tetragonal Pd15CuBi4 in P4/mmm by r2SCAN -> ε2^inter(3 eV) 12, ε2^inter(5 eV) 6.8
tetragonal YTiGe in P4/nmm, at the lattice parameters of YZrGe by r2SCAN -> mean nearest-neighbour distance 2.896 Å, average Ti-site bond length (8 nearest neighbors) 2.889 Å
amorphous As13S31Te56 by r2SCAN+rVV10 (remark: a learned potential made the glass; this method failed its lab check; its conductivities tend to be low) -> Allen–Feldman thermal conductivity κAF at 300 K 0.140 W/(m K), thermal diffusivity coefficient at 300 K 0.113 mm²/s
hexagonal Au3Ta6VO19 in P6_3/m by r2SCAN+rVV10 -> calculated Eg^dir 0.05 eV
tetragonal FeF2(110)/tetragonal SnO2(110) interface, coincidence cell 3 by r2SCAN+rVV10 -> work of separation W_sep 2.13 J/m2, minimum distance across the interface d_min 1.94 Å, interface dipole -0.915 eV
triclinic C8H2O3Br2 in P-1 by r2SCAN+rVV10 -> 45 component of the elastic stiffness tensor in Voigt notation -7.7 GPa, 46 component of the elastic stiffness tensor in Voigt notation -0.1 GPa, 56 component of the elastic stiffness tensor in Voigt notation 0.2 GPa
NbCuGe in P4/nmm by r2SCAN -> PDOS(EF) of niobium 4d orbitals per eV per atom of Nb 0.41, PDOS(EF) of copper 3d orbitals per eV per atom of Cu 0.031, PDOS(EF) of germanium 4s orbitals per eV per atom of Ge 0.004, PDOS(EF) of germanium 4p orbitals per eV per atom of Ge 0.056
monoclinic PbTi3O7 in P2_1/m, absolute temperature 300 K by r2SCAN -> κ-weighted median phonon group velocity for transport along the least conductive direction 1.6 km/s, median τph (heat carriers, lowest-κ direction) 11 ps
PtGe2Te2S2 in C2/m by r2SCAN+rVV10 (remark: without LO-TO splitting) -> highest-frequency Γ mode without LO–TO splitting 347 cm⁻¹
YFe5B2 in Immm, (103) surface by r2SCAN -> surface energy 2.27 J/m2
triclinic CdAlGaSe3Te in P1, (100) plane strained biaxially by +3%, remaining dimensions unchanged by PBEsol -> static εr 10.7
Sr1.5Ca1.5SiO in Pnma, disordered solid solution by r2SCAN+rVV10 -> formation enthalpy -1.58 eV/atom
rhombohedral La6YCd in R32 by a learned potential, harmonic, on a structure that the potential relaxed and DFT didn't -> lowest Γ-point optical phonon frequency from a machine-learned potential (negative if imaginary) 7 cm⁻¹, ω_max(Γ) (MLIP, no LO-TO splitting) 120 cm⁻¹, minimum phonon frequency over cell-doubling q-points with a machine-learned interatomic potential (negative values denote imaginary frequencies) 29 cm⁻¹, most negative phonon frequency (MLIP, 0 if no imaginary modes) 0 cm⁻¹, highest phonon wavenumber calculated with a machine-learning force field 123 cm⁻¹, MLIP-predicted mean phonon wavenumber 73 cm⁻¹
tetragonal Ba5BiAs2 in I4/mcm by r2SCAN+rVV10 -> abs(CQ) for As 18.6 MHz, maximum arsenic nuclear quadrupole resonance (NQR) frequency 10.7 MHz
(110)-oriented tetragonal Mg5PdCu4 surface in P4/mmm, 4.4 Å thick film by HSE06 -> density of states N(E) averaged over approximately EF ± 0.2 eV 0.389 states/eV per atom
orthorhombic yttrium pyrosilicate in Pnma, electrons in the conduction band by HSE06 + spin-orbit coupling -> thermoelectric power (TEP) at 900 K with doping of 1e+18 per cubic centimetre -541 uV/K, thermoelectric power (TEP) at 900 K with doping of 1e+19 per cubic centimetre -345 uV/K, thermoelectric power (TEP) at 900 K with doping of 1e+20 per cubic centimetre -162 uV/K, thermoelectric power (TEP) at 900 K with doping of 1e+21 per cubic centimetre -41 uV/K
orthorhombic LaRh3Ge2 in Imma by r2SCAN -> mean La Bader volume 20.9 Å³, mean Rh Bader volume 18.4 Å³, mean Ge Bader volume 14.2 Å³
tetragonal AgInSnSe4 in I-4 by r2SCAN+rVV10 -> square root of the per-axis mean-square displacement (MSD) of Ag at 0 K 0.054 Å, square root of the per-axis mean-square displacement (MSD) of In at 0 K 0.044 Å, square root of the per-axis mean-square displacement (MSD) of Sn at 0 K 0.040 Å, square root of the per-axis mean-square displacement (MSD) of Se at 0 K 0.047 Å
CaCo2Mn4O12 in P1 by r2SCAN+U+rVV10 -> Pugh's ductility index (B/G) 1.66, longitudinal sound velocity 6.03 km/s, transverse wave speed cT 3.49 km/s, average elastic wave velocity vm 3.87 km/s, Debye temperature 521 K, minimum phonon thermal conductivity 1.5 W/(m K)
full-Heusler HfCo2Ga, uniaxial strain ∥ [111]: -3%, transverse dimensions constant by PBEsol+DMFT -> largest long-lived d-shell local moment in the paramagnetic state 0.375 μB, largest equal-time local magnetic moment of any d shell 1.421 μB, effective mass enhancement 1.721
La8Nb7O22 in Ccc2, (010) surface, ending in NbO2 over La2O2 by r2SCAN -> change in distance of the outermost Nb atoms from the slab midplane on relaxation -0.02 Å, change in distance of the outermost O atoms from the slab midplane on relaxation 0.10 Å
monoclinic C15H8N2OS in P2_1 by r2SCAN+rVV10 -> atomic volume 10.8 Å3/atom
orthorhombic Nb2Ru in Fmmm by r2SCAN (remark: doubtful: the average over energy may be far from the value at the Fermi level itself, and can even change the other way) -> density of states N(E) averaged over approximately EF ± 0.4 eV 0.845 states/eV per atom
rhombohedral Ti2AsTe2 in R-3m by r2SCAN+rVV10 -> product of resistivity and electron mean free path along the least favourable axis 67.6 ×10⁻¹⁶ Ω m²